crystal  symmetry  functional  remark  result
NaInI4  I-4  DFT (PBEsol)  doubtful: it relaxed to a cell whose proportions differ from the given one's by over 8%; without LO-TO splitting  highest-frequency Γ mode without LO–TO splitting 183 cm-1
Sc₂STeSe  P2/m, monoclinic  r2SCAN+rVV10  -  average Sc-site bond length (6 nearest neighbors) 2.727 Å